First-principles data

With PBEsol, we obtain for CdHg3Te4 [No. 215] a unit cell volume of 275.4 Å³, a number of formula units Z of 1 and a volume per atom of 34.42 Å³.
Calculations on Co3Ni2Pd [No. 187] with PET-OMat-S (machine-learned potential) yield a cell volume of 70.31 Å³, a number of atoms in the cell of 6 and a volume per atom of 11.72 Å³.
Calculations on Hf2MgO5 [No. 63] with MACE-MPA-0 (machine-learned potential) yield a volume of the unit cell of 434.2 Å³ and a number of formula units Z of 4.
Calculations on Ge2Se5Sn4Te [No. 156] with r2SCAN yield a conventional cell volume (12 atoms) of 326.6 Å³ and a volume per atom of 27.22 Å³.
Calculations on BaCsK4 [No. 164] with r2SCAN yield a unit-cell volume of 484.9 Å³, a number of formula units Z of 1 and a volume per atom of 80.81 Å³.
With r2SCAN, we obtain for bismuth telluroiodide (BiTeI) [No. 156] a volume of the conventional unit cell of 121.7 Å³, a number of formula units Z of 1 and a volume per atom of 40.57 Å³.
With PET-OMat-S (machine-learned potential), we obtain for InScN2 [P3m1] a unit cell volume of 61.14 Å³ and a number of atoms in the cell of 4.
Calculations on wurtzite aluminum nitride [No. 186] with LDA yield a conventional cell volume (Z = 2) of 40.84 Å³.
With r²SCAN+U, we obtain for LiMnNaO3 [No. 12] a unit cell volume (Z = 4) of 223.2 Å³.
With PET-OMAD-S (machine-learned potential), we obtain for Ag2CuSn [No. 31] a volume of the unit cell (8 atoms) of 133.7 Å³.
With r2SCAN, we obtain for BaMg2O8P2 [No. 14] a volume of the conventional unit cell (Z = 4) of 778.4 Å³ and a volume per atom of 14.97 Å³.
With r2SCAN, we obtain for Ni3AlO6 [R3] a unit cell volume (hexagonal axes) of 265.8 Å³ and a number of atoms in the cell of 30.
With PET-OMAD-S (machine-learned potential), we obtain for GeN8Si5 [No. 9] a cell volume V of 605.9 Å³ and a number of formula units Z of 4.
With r²SCAN+SOC, we obtain for GaAl2B2N5 [Imm2] a unit cell volume (Z = 2) of 172.4 Å³.
Calculations on C7H4BrNO [No. 4] with r²SCAN+D3(BJ) yield a volume of the unit cell of 320.8 Å³, a number of formula units Z of 2 and a volume per atom of 11.46 Å³.
With LDA, we obtain for Cd3HgS4 [Pm-3m] a unit cell volume (8 atoms) of 156.7 Å³.
With PBE, we obtain for breithauptite (NiSb) [P63/mmc] a volume of the conventional unit cell (Z = 2) of 71.82 Å³.
Calculations on fluorite-type strontium chloride [No. 225] with PET-MAD-S 1.6 (machine-learned potential) yield a unit cell volume (Z = 4) of 341.4 Å³.
Calculations on MgZr2H6 [P-3m1] with PBE yield a conventional cell volume (9 atoms) of 81.81 Å³.
Calculations on InLuO3 [Cmcm] with MACE-MPA-0 (machine-learned potential) yield a unit cell volume (Z = 4) of 245.8 Å³.
Calculations on AlGePS [No. 156] with r²SCAN+rVV10 yield a volume of the unit cell of 88.07 Å³ and a number of formula units Z of 1.
With r2SCAN, we obtain for HfLaNbO6 [No. 163] a unit cell volume of 257.7 Å³ and a number of atoms in the cell of 18.
With HSE06, we obtain for La3ScO6 [R-3] a volume of the conventional unit cell (hexagonal axes, Z = 6) of 984.6 Å³.
Calculations on RhZr3 [No. 223] with HSE06 yield a conventional cell volume (Z = 2) of 158.3 Å³.